Calculated properties

[r2SCAN+rVV10] dysprosium oxide (110) (Ia-3) grown on silicon(110) (Fd-3m): work of separation = 2.07 J/m², shortest distance across = 1.71 Å, interface dipole = -3.35 eV
[r2SCAN+rVV10] SnF3(100) (Fm-3m) grown on cesium fluoride (100) (Fm-3m): work of separation = 0.58 J/m², shortest distance across = 2.10 Å, interface dipole = 3.65 eV
[r2SCAN+rVV10] silver(111) (Fm-3m) grown on bismuth telluride (0001) (R-3m) (remark: this method failed a lab check: work of separation): work of separation = 0.789 J/m²
[r2SCAN+rVV10] lithium(110) (Im-3m) grown on nickel(111) (Fm-3m), lattice match 4: work of separation = 2.41 J/m², shortest distance across = 2.31 Å, contact potential = -1.59 eV
[r2SCAN+rVV10] strontium molybdate (001) (I4_1/a) grown on rubidium sulfide (110) (Fm-3m): work of separation = 0.468 J/m², shortest distance across = 2.85 Å, interface dipole = 1.27 eV
[r2SCAN+rVV10] strontium sulfide (100) (Fm-3m) grown on KNdS2(10-14) (R-3m): work of separation = 1.06 J/m², shortest distance across = 2.92 Å, interface dipole = -0.239 eV
[r2SCAN+rVV10] Pnma Ni2Si(001) on F-43m GaSb(110) (remark: this method failed a lab check: work of separation): work of separation = 1.94 J/m²
[r2SCAN+rVV10] P63/mcm Hf5Ge3(10-10) on Pm-3m NbIr3(110): work of separation = 5.71 J/m², shortest distance across = 2.42 Å, contact potential = -0.83 eV
[r2SCAN+rVV10] molybdenum disilicide-structured tungsten disilicide (110) covered by silver(001): work of separation = 2.09 J/m², work of adhesion (at most twice the metal's surface energy) = 2.09 J/m², contact angle = 52 degrees, spacing = 2.31 Å
[r2SCAN+rVV10] calcium fluoride (111) (Fm-3m) grown on copper(I) sulfide (102) (P4_32_12): work of separation = 0.60 J/m², shortest distance across = 2.12 Å, interface dipole = -0.92 eV
[r2SCAN+rVV10] germanium(111) (Fd-3m) grown on beryllium carbide (111) (Fm-3m): work of separation = 0.932 J/m², shortest distance across = 2.23 Å, interface dipole = 1.49 eV
[r2SCAN+rVV10] gold(111) (Fm-3m) grown on SrZn2As2(10-11) (P-3m1) (remark: this method failed a lab check: work of separation): work of separation = 1.21 J/m²
[r2SCAN+rVV10] titanium diboride (10-11) (P6/mmm) grown on silver(111) (Fm-3m): work of separation = 2.19 J/m², shortest distance across = 2.26 Å, contact potential = 0.13 eV
[r2SCAN+rVV10] P63/m Si3N4(0001) on P63/mmc GaSe(0001): work of separation = 0.39 J/m², shortest distance across = 2.76 Å, interface dipole = 1.38 eV
[r2SCAN+rVV10] Cu2SiS3(010) (Cc) grown on GST124(0001) (R-3m): work of separation = 0.250 J/m², shortest distance across = 2.72 Å, interface dipole = 0.682 eV
[r2SCAN+rVV10] P2/c InTaO4(110) on Pnma GdAlO3(100): work of separation = 1.71 J/m², shortest distance across = 2.14 Å, interface dipole = 0.95 eV
[r2SCAN+rVV10] calcium fluoride (111) (Fm-3m) grown on lithium oxide (111) (Fm-3m): work of separation = 0.271 J/m², shortest distance across = 2.18 Å, interface dipole = 0.0120 eV
[r2SCAN+rVV10] nickel monoboride (010) (Cmcm) grown on LaPd3(100) (Pm-3m): work of separation = 3.94 J/m², shortest distance across = 2.14 Å, contact potential = 0.28 eV
[r2SCAN+rVV10] anti-rutile-structured dititanium nitride (111) covered by tungsten(110): work of separation = 3.93 J/m², work of adhesion (at most twice the metal's surface energy) = 3.93 J/m², contact angle = 89.7 degrees, spacing = 2.06 Å
[r2SCAN+rVV10] nickel germanide (011) (Pnma) grown on iridium oxide (101) (P4_2/mnm): work of separation = 1.78 J/m², shortest distance across = 1.80 Å, contact potential = -0.62 eV
[r2SCAN+rVV10] C2/m CuAl(11-2) on P42/mnm TiO2(110) (remark: this method failed a lab check: work of separation): work of separation = 1.26 J/m²
[r2SCAN+rVV10] titanium aluminide (101) (P4/mmm) grown on scandium aluminate (100) (Pnma) (remark: this method failed a lab check: work of separation): work of separation = 1.96 J/m²
[r2SCAN+rVV10] C2 BaTi2O5(10-1) on R-3m KYS2(10-14): work of separation = 1.25 J/m², shortest distance across = 2.19 Å, interface dipole = -0.421 eV
[r2SCAN+rVV10] zirconium silicon sulfide (001) (P4/nmm) grown on BST50(110) (I4mm) [perovskite (100)] (remark: this method failed a lab check: work of separation): work of separation = 0.44 J/m²
[r2SCAN+rVV10] TiW(100) (Fd-3m) [bcc (100)] grown on trititanium aluminide (10-10) (P6_3/mmc): work of separation = 3.96 J/m², shortest distance across = 2.48 Å, contact potential = 0.358 eV
[r2SCAN+rVV10] titanium trialuminide (101) (I4/mmm) grown on V2GaC(0001) (P6_3/mmc): work of separation = 4.15 J/m², shortest distance across = 2.48 Å, contact potential = -0.43 eV
[r2SCAN+rVV10] zinc telluride (100) (F-43m) grown on Na2PtO2(001) (Immm): work of separation = 0.742 J/m², shortest distance across = 1.91 Å, interface dipole = 1.76 eV
[r2SCAN+rVV10] aluminum fluoride (01-12) (R-3c) grown on silver metagermanate (010) (P2_12_12_1), lattice match 2: work of separation = 1.03 J/m², shortest distance across = 1.80 Å, interface dipole = 1.47 eV
[r2SCAN+rVV10] platinum(100) (Fm-3m) grown on NdHg(110) (Pm-3m), lattice match 3: work of separation = 4.23 J/m², shortest distance across = 2.76 Å, contact potential = 2.32 eV
[r2SCAN+rVV10] molybdenum dioxide (10-1) (P2_1/c) grown on boron arsenide (110) (F-43m) (remark: this method failed a lab check: work of separation): work of separation = 2.60 J/m²
[r2SCAN+rVV10] AlO2H(100) (Pnma) grown on indium phosphide (110) (F-43m): work of separation = 0.640 J/m², shortest distance across = 2.33 Å, interface dipole = -0.898 eV
[r2SCAN+rVV10] osmium monosilicide (110) (P2_13) grown on silica(01-11) (P3_221): work of separation = 1.41 J/m², shortest distance across = 1.67 Å, interface dipole = 0.53 eV